Calculated properties

HSE06 hybrid DFT predicts that BiAgSeS (space group P3m1) has a volume of the conventional unit cell (Z = 3) of 314.3 Å³.
PET-MAD-S 1.6 (machine-learned potential) predicts that RuIrGa2 (space group P4/mmm) has a volume of the conventional unit cell of 54.45 Å³ and a number of formula units Z of 1.
r2SCAN meta-GGA predicts that Hf12Nb37Ge23 (space group Pm) has a volume of the conventional unit cell of 1276 Å³, a number of formula units Z of 1 and a volume per atom of 17.72 Å³.
DFT (PBEsol) gives Ca2RhF8 (space group C2/m) a volume of the conventional unit cell of 293.5 Å³ and a number of atoms in the cell of 22.
DFT-LDA predicts that Cr2CO (space group R-3m) (remark: not the ground state) has a volume of the conventional unit cell (hexagonal axes, 12 atoms) of 101.4 Å³ and a volume per atom of 8.446 Å³.
MACE-MPA-0 (machine-learned potential) gives MgS (space group P63mc) a volume of the conventional unit cell (12 atoms) of 278.6 Å³.
MACE-MPA-0 (machine-learned potential) predicts that NbMo7N8 (space group P3m1) has a volume of the conventional unit cell of 161.8 Å³ and a number of formula units Z of 1.
MACE-MPA-0 (machine-learned potential) gives MnNi5 (space group Cmmm) a volume of the conventional unit cell (Z = 2) of 135.1 Å³.
r2SCAN meta-GGA gives Cs2S2O3·H2O (space group C2/m) a volume of the conventional unit cell (Z = 4) of 736.4 Å³.
PET-OMAD-S (machine-learned potential) predicts that In3As2Sb (space group I-4m2) has a volume of the conventional unit cell of 363.5 Å³ and a number of atoms in the cell of 12.
MACE-MPA-0 (machine-learned potential) gives Zr3HfSi4 (space group Pm) a volume of the conventional unit cell of 139.6 Å³ and a number of formula units Z of 1.
PET-OMat-S (machine-learned potential) predicts that SnO2 (space group P42/nmc) has a volume of the conventional unit cell of 71.55 Å³, a number of atoms in the cell of 6 and a volume per atom of 11.92 Å³.
r2SCAN meta-GGA gives Zn2Pt2SnO8 (space group C2/m) a volume of the conventional unit cell of 307.8 Å³, a number of atoms in the cell of 26 and a volume per atom of 11.84 Å³.
DFT (PBEsol) gives Y2Ga3AlN6 (space group Cm) a volume of the conventional unit cell (24 atoms) of 312.2 Å³.
r2SCAN meta-GGA gives Pb2ScOsO6 (space group Ima2) a volume of the conventional unit cell (40 atoms) of 582.0 Å³.
PET-OMat-S (machine-learned potential) predicts that HfTa2Zr3N6 (space group P-6m2) has a volume of the conventional unit cell of 138.1 Å³ and a number of atoms in the cell of 12.
PET-OMat-S (machine-learned potential) gives Ag3Zn3Ga2 (space group Pmm2) a volume of the conventional unit cell (8 atoms) of 133.1 Å³.
MACE-MPA-0 (machine-learned potential) predicts that L12 Fe3Ni has a volume of the conventional unit cell (4 atoms) of 46.33 Å³.
DFT (PBEsol) predicts that MoIr3Co2 (space group P-1) has a volume of the conventional unit cell (6 atoms) of 78.63 Å³.
PET-OMat-S (machine-learned potential) gives La2H5 (space group I41/amd) a volume of the conventional unit cell (28 atoms) of 352.4 Å³.
r2SCAN meta-GGA predicts that LaCd2Al3 (space group P6/mmm) has a volume of the conventional unit cell (6 atoms) of 130.9 Å³ and a volume per atom of 21.82 Å³.
DFT (PBEsol) gives Lu6PtIn2 (space group P-62m) a volume of the conventional unit cell (9 atoms) of 223.9 Å³ and a volume per atom of 24.88 Å³.
PET-OMat-S (machine-learned potential) predicts that CaAuBiSe3 (space group P21/m) has a volume of the conventional unit cell (Z = 2) of 312.8 Å³ and a volume per atom of 26.07 Å³.
HSE06 hybrid DFT gives In2Al3As2Sb3 (space group R3m) a volume of the conventional unit cell (hexagonal axes) of 867.8 Å³ and a number of formula units Z of 3.
DFT (PBEsol) gives Cu2HgTiS4 (space group I-42m) a volume of the conventional unit cell of 313.5 Å³, a number of formula units Z of 2 and a volume per atom of 19.59 Å³.
DFT (PBEsol) gives SrSi4O9 (space group C2) a volume of the conventional unit cell of 306.1 Å³ and a number of atoms in the cell of 28.
rev-vdW-DF2 predicts that ZnCr2O4 (space group Fd-3m) has a volume of the conventional unit cell (Z = 8) of 577.9 Å³.
r2SCAN meta-GGA predicts that HfW2O6 (space group P21/c) has a volume of the conventional unit cell (Z = 8) of 833.8 Å³.
PBE+U predicts that O3-NaScO2 has a volume of the conventional unit cell (hexagonal axes, Z = 3) of 144.1 Å³ and a volume per atom of 12.01 Å³.
SevenNet-0 (machine-learned potential) gives CdMnTi2O6 (space group R3) a volume of the conventional unit cell (hexagonal axes) of 352.0 Å³, a number of atoms in the cell of 30 and a volume per atom of 11.73 Å³.
r2SCAN meta-GGA gives Zr2GaSb3 (space group P-4m2) a volume of the conventional unit cell (6 atoms) of 135.5 Å³.
rVV10 predicts that HfNb2S6 (space group P-31m) has a volume of the conventional unit cell of 186.3 Å³ and a number of formula units Z of 1.